DFT results

- Zr<sub>5</sub>NbSi<sub>4</sub> [P4/m]: GGA-PBEsol electronic density of states near the Fermi level (within about 0.2 eV) 0.631 states/eV per atom
- Cu(111) deposited on rock salt-type KBr(001): r2SCAN+rVV10 interfacial spacing d 2.95 angstrom
- double perovskite Ca<sub>2</sub>InOsO<sub>6</sub>: r²SCAN total magnetic moment per atom 0.00 μ_B/atom
- Zr<sub>2</sub>Co [I4/mcm]: PBE+D3 total magnetic moment per atom 0.00 μ_B/atom